Simulation summary

| Crystal | Symmetry | Case | Method | Remark | Result |
|---|---|---|---|---|---|
| Ba2TeSe | R-3m, #166 | - | r2SCAN+rVV10 | - | isochoric heat capacity (50 K) 59.2 J/(mol K); isochoric heat capacity (100 K) 86.4 J/(mol K); isochoric heat capacity (200 K) 96.0 J/(mol K); isochoric heat capacity (298 K) 98.0 J/(mol K); isochoric heat capacity (600 K) 99.2 J/(mol K); isochoric heat capacity (1000 K) 99.6 J/(mol K) |
| RuCrP2 | Pmc21 | (010) surface, 12.2 Å film | PBEsol+DMFT | - | electronic heat capacity coefficient γ 15.184 mJ/(mol K²) |
| Pt2Te3S | C2/m, #12 | - | r2SCAN+rVV10 | - | energy above hull 69 meV/atom; cohesive energy 4.17 eV/atom; states at Fermi level 0.20 per eV per atom; unenhanced Sommerfeld coefficient 2.82 mJ/(mol K²); density 8.55 g/cm³; formation energy with spin-orbit coupling -0.345 eV/atom |
| La2Ir3PdGe4 | P-4m2, #115 | - | r²SCAN | - | energy above hull 19 meV/atom; cohesive energy 5.75 eV/atom; states at Fermi level 0.61 per eV per atom; unenhanced Sommerfeld coefficient 14.3 mJ/(mol K²); density 10.97 g/cm³; formation energy with spin-orbit coupling -0.854 eV/atom |
| YCo | Cmcm, #63 | in the YAl lattice | PBEsol+DMFT | - | electronic heat capacity coefficient γ 12.730 mJ/(mol K²) |
| CoRu7 | P-6m2, #187 | - | r²SCAN | - | heat capacity at constant pressure at 300 K 193.6 J/(mol K); specific heat at 300 K 0.252 J/(g K); electrons part of heat capacity 5.6 J/(mol K) |
| Hf2Mo | P-3m1, #164 | - | PBEsol+DMFT | - | electronic heat capacity coefficient γ 9.978 mJ/(mol K²) |
| AuAl with 1/12 of the Au sublattice occupied by Ag | - | - | r²SCAN | - | volume change on forming from the elements 2.57 %; heat of formation -0.372 eV/atom; energy above competing phases 0.026 eV/atom |
| Ni2CrSe4 | P-1, #2 | - | r²SCAN | - | energy above hull 56 meV/atom; cohesive energy 3.75 eV/atom; states at Fermi level 0.38 per eV per atom; unenhanced Sommerfeld coefficient 6.23 mJ/(mol K²); density 6.30 g/cm³ |
| Nb5AlAs2 | I4/mcm | - | r²SCAN | - | energy above hull 0.0 meV/atom; cohesive energy 5.78 eV/atom; states at Fermi level 0.47 per eV per atom; unenhanced Sommerfeld coefficient 8.88 mJ/(mol K²); density 7.99 g/cm³ |
| Mg6SeS5 | C2/m, #12 | - | r²SCAN | - | vibrational entropy (50 K) 13 J/(mol K); vibrational entropy (100 K) 76 J/(mol K); vibrational entropy (200 K) 214 J/(mol K); vibrational entropy (298 K) 317 J/(mol K); vibrational entropy (600 K) 516 J/(mol K); vibrational entropy (1000 K) 666 J/(mol K) |
| Ba2Pd4SnGe3 | P-4m2 | - | r²SCAN | - | energy above hull 44 meV/atom; cohesive energy 4.22 eV/atom; states at Fermi level 0.54 per eV per atom; unenhanced Sommerfeld coefficient 12.7 mJ/(mol K²); density 7.87 g/cm³; formation energy with spin-orbit coupling -0.680 eV/atom |
| Ni7Mg | Fm-3m | - | PBEsol+DMFT | - | electronic heat capacity coefficient γ 105.84 mJ/(mol K²) |
| tau-Ni21B6Sb2 | - | - | r²SCAN | - | energy above hull 0.0 meV/atom; cohesive energy 5.07 eV/atom; states at Fermi level 0.61 per eV per atom; unenhanced Sommerfeld coefficient 41.5 mJ/(mol K²); density 8.86 g/cm³; formation energy with spin-orbit coupling -0.241 eV/atom |
| Co2ZrGe2 | I4/mmm, #139 | +0.8% (110) biaxial strain | PBEsol+DMFT | - | electronic heat capacity coefficient γ 9.615 mJ/(mol K²) |
| RhPtGe4 | C2/c, #15 | - | r²SCAN | - | energy above hull 99 meV/atom; cohesive energy 4.72 eV/atom; states at Fermi level 0.33 per eV per atom; unenhanced Sommerfeld coefficient 4.62 mJ/(mol K²); density 9.16 g/cm³; formation energy with spin-orbit coupling -0.272 eV/atom |
| Ba6ZrS8 | Fm-3m, #225 | - | r2SCAN+rVV10 | - | isochoric heat capacity (50 K) 129 J/(mol K); isochoric heat capacity (100 K) 252 J/(mol K); isochoric heat capacity (200 K) 334 J/(mol K); isochoric heat capacity (298 K) 356 J/(mol K); isochoric heat capacity (600 K) 369 J/(mol K); isochoric heat capacity (1000 K) 372 J/(mol K) |
| Ti2FeIr | P4/mmm | - | r²SCAN | - | energy above hull 30 meV/atom; cohesive energy 5.93 eV/atom; states at Fermi level 0.51 per eV per atom; unenhanced Sommerfeld coefficient 4.76 mJ/(mol K²); density 10 g/cm³; formation energy with spin-orbit coupling -0.638 eV/atom |
| Li2Nb2SeS3 | P3m1, #156 | - | r²SCAN | - | isochoric heat capacity (50 K) 20.8 J/(mol K); isochoric heat capacity (100 K) 77.6 J/(mol K); isochoric heat capacity (200 K) 149.6 J/(mol K); isochoric heat capacity (298 K) 174.4 J/(mol K); isochoric heat capacity (600 K) 192.8 J/(mol K); isochoric heat capacity (1000 K) 196.8 J/(mol K) |
| Tb2ReC2 | Pnma, #62 | - | r²SCAN | 4f levels left out | energy above hull 0.0 meV/atom; states at Fermi level 0.37 per eV per atom; unenhanced Sommerfeld coefficient 4.35 mJ/(mol K²); density 10.49 g/cm³; formation energy with spin-orbit coupling -0.540 eV/atom |
| AuNb2Te4 | C2/m, #12 | - | r2SCAN+rVV10 | - | energy above hull 96 meV/atom; cohesive energy 4.28 eV/atom; states at Fermi level 0.57 per eV per atom; unenhanced Sommerfeld coefficient 9.38 mJ/(mol K²); density 8.55 g/cm³; formation energy with spin-orbit coupling -0.363 eV/atom |
| TbCr4Al8 | I4/mmm | - | r²SCAN | - | vibrational entropy (50 K) 14 J/(mol K); vibrational entropy (100 K) 75 J/(mol K); vibrational entropy (200 K) 216 J/(mol K); vibrational entropy (298 K) 325 J/(mol K); vibrational entropy (600 K) 538 J/(mol K); vibrational entropy (1000 K) 701 J/(mol K) |
| AgHg2BS4 | I-42m, #121 | - | r2SCAN, harmonic | - | ratio of the lowest phonon gap's upper edge to its lower (1 if there is no gap) by r2SCAN 1.46; zero-point energy by r2SCAN 41.4 meV per atom; vibrational entropy at 298 K by r2SCAN 288.8 J/(mol K) |
| Mn3FeV2Al2 | Fmmm, #69 | - | PBEsol+DMFT | - | electronic heat capacity coefficient γ 42.104 mJ/(mol K²) |
| CaVNO2 | I4/mcm, #140 | in the CaTaNO2 lattice | PBEsol+DMFT | - | electronic heat capacity coefficient γ 0.795 mJ/(mol K²) |
| Zr6NbAu5 | Cmmm, #65 | - | r²SCAN | - | energy above hull 80 meV/atom; cohesive energy 5.24 eV/atom; states at Fermi level 0.93 per eV per atom; unenhanced Sommerfeld coefficient 26.4 mJ/(mol K²); density 11.29 g/cm³; formation energy with spin-orbit coupling -0.468 eV/atom |
| LaFe5Ga7 | Imm2, #44 | - | r²SCAN | - | energy above hull 53 meV/atom; cohesive energy 3.86 eV/atom; states at Fermi level 0.47 per eV per atom; unenhanced Sommerfeld coefficient 14.3 mJ/(mol K²); density 7.59 g/cm³ |
| L12 TiPd3 | - | - | r²SCAN | - | isochoric heat capacity (50 K) 27.6 J/(mol K); isochoric heat capacity (100 K) 66.4 J/(mol K); isochoric heat capacity (200 K) 89.2 J/(mol K); isochoric heat capacity (298 K) 94.8 J/(mol K); isochoric heat capacity (600 K) 98.4 J/(mol K); isochoric heat capacity (1000 K) 99.2 J/(mol K) |
| Cu6Sn5 with 1/10 of the Sn sublattice occupied by In | - | - | r²SCAN | - | volume change on forming from the elements -6.05 %; heat of formation -0.0459 eV/atom; energy above competing phases 0.0023 eV/atom |
| TaNbAs2 | Pc, #7 | - | GGA-PBEsol | - | mean linear thermal expansion coefficient at 300 K 6.062 10⁻⁶/K; mean Grüneisen parameter at 300 K 1.480; heat capacity at constant pressure at 300 K 92.64 J/(mol K); entropy at 298.15 K 114.68 J/(mol K) |
| ZrAu6Zn5 | Cmmm, #65 | - | r²SCAN | - | energy above hull 44 meV/atom; cohesive energy 3.08 eV/atom; states at Fermi level 0.28 per eV per atom; unenhanced Sommerfeld coefficient 7.9 mJ/(mol K²); density 13.44 g/cm³; formation energy with spin-orbit coupling -0.292 eV/atom |
| TiRu2Sb | P4/mmm, #123 | - | PBEsol+DMFT | - | electronic heat capacity coefficient γ 5.596 mJ/(mol K²) |